Computed values

Formula, Symmetry, Theory, Theoretical limit of the magnetic energy product (BH)_max [kJ/m³], Spin magnetisation [T]
Y4Fe2InGe4, #12, r2SCAN+SOC, 13, 0.26